Computed values

GGA-PBEsol run on Ta2NbMo5 in I4/mmm finished: cell volume = 257.0 Å³, number of atoms in the cell = 16